Simulation summary

## orthorhombic CaO₆Ru₂Sr (space group Pmc2₁, no. 26)
r2SCAN meta-GGA results
mean Bader basin volume (Sr): 15.0 Å³
mean Bader basin volume (Ca): 11.4 Å³
mean Bader basin volume (Ru): 10.6 Å³
mean Bader basin volume (O): 11.7 Å³

## triclinic BiCuF₈Na₂ (space group P1̄, no. 2)
r2SCAN+U results
theoretical least direct gap: 0.41 eV
theoretical band gap with spin-orbit coupling: 0.41 eV

## Ne (space group Im-3m), +3% biaxial strain in the (001) plane
TASK results
mean electron effective mass: 0.76 m_e
observed: unstrained Ne (solid, Fm-3m): electron mass 0.5 m_e (from Wannier series of CH3I impurity, impurity exciton spectra)

## monoclinic InKP₂S₇ (space group C2, no. 5)
r2SCAN meta-GGA results
strongest Raman line: 397 cm-1
strongest Raman line percent of area: 18
strongest Raman line efficiency: 440 ×10⁻⁹ per cm per sr
total Raman efficiency: 2500 ×10⁻⁹ per cm per sr
mean electronic permittivity: 4.51

## a-Ga₀.₉In₀.₁O₁.₅/Si interface
dielectric-dependent PBE0 results
remark: a learned potential made the glass; this method failed its lab check
theoretical insulator gap: 4.327 eV

## Fr2NiVS4 (space group Fddd)
r2SCAN+rVV10 results
mean electron effective mass: 19.00 m_e

## Pd2Au (space group C2/c)
PET-OMAD-S (machine-learned potential) results
energy relative to the I4/mmm structure: 10.19 meV/atom

## tetragonal PtRh₂Sn (space group P4/mmm, no. 123)
GGA-PBEsol results
bulk modulus: 233 GPa

## Rb2CdCl4 (space group I4/mmm), interstitial H, in the growth that favours it most
r2SCAN+rVV10 with HSE06 band edges results
formation energy with Fermi level in mid gap: 1.37 eV

## α-quartz silicon dioxide (space group P3₂21, no. 154), C-H pair (C_O–Hᵢ)
PBE0 results
transition level above valence band (+1/0): 1.98 eV
transition level above valence band (0/-1): 5.55 eV

## MgCu2SiS4 (space group I-42m)
PBE0 results
theoretical smallest direct gap: 3.671 eV
observed: MgCu2SiS4 (orthorhombic, Pmn21): band gap 3.2 eV

## monoclinic Ni₇Zn₃ (space group C2/m, no. 12), (010) facet, 5.4 Å thick film
HISS results
remark: doubtful: the cells may be in different spin or electronic states, so their differences needn't come from the stated change
net magnetic moment: 0.65 μB/atom